A native Ga interstitial in Sr3GaN3 (P6_3/m, No. 176) was studied in r2SCAN with HSE06 band edges (remark: further charges may be stable), where its (3+/2+) triple donor level above the valence band equals 0.20 eV, its (3+/2+) triple donor level below the conduction band equals 1.22 eV, its (2+/1+) double donor level above the valence band equals 0.41 eV, its (2+/1+) double donor level below the conduction band equals 1.01 eV, its (1+/0) donor level above the valence band equals 1.41 eV and its (1+/0) donor level below the conduction band equals 0.02 eV.
Ba3CoRu2O9 (Cmcm, No. 63) was studied in r2SCAN+U, where its K_0 equals 119 GPa.
I-42d MgGeP2(110) on I-42d ZnSiAs2(110), fit 2 was studied in hybrid DFT (HSE06) (remark: this method missed its lab check), where its valence band offset (MgGeP2 relative to ZnSiAs2) equals -0.61 eV and its conduction band offset (MgGeP2 relative to ZnSiAs2) equals -0.22 eV.
eringaite (Ca3Sc2Si3O12) was studied in DFT (r2SCAN), where its energy above hull (E_hull) equals 0.0 meV atom⁻¹, its E_coh equals 6.58 eV per atom and its density equals 3.52 g cm⁻³.
Sc4SiSe3 (I4/mmm) (-2% uniaxial strain along [100]) was studied in DFT (r2SCAN), where its lowest ω_opt(Γ) (< 0 if imaginary) equals 100.5 1/cm.
Within DFT (r2SCAN), LaNbPO (P4/nmm, No. 129) is found to have a formation energy of -2.19 eV per atom.
Within r2SCAN+U, MnTe6O13 (R-3, No. 148) is found to have a phonon cutoff frequency of 795 1/cm, a highest zone-center longitudinal optical phonon frequency of 791 1/cm, an average phonon frequency of 322 1/cm, a Debye temperature from the mean phonon frequency of 618 K, a largest phonon band gap of 51 1/cm and a vibrational zero-point energy of 59.9 meV atom⁻¹.
Within DFT (r2SCAN), BaSr2Pt (Cc, No. 9) is found to have an electric field gradient V_zz at Ba of -7.56 ×10²¹ V/m², a η_Q(Ba) of 0.35, a magnitude of e²qQ/h at the Ba site of 43.1 MHz and a highest pure quadrupole resonance frequency of barium of 22.0 MHz.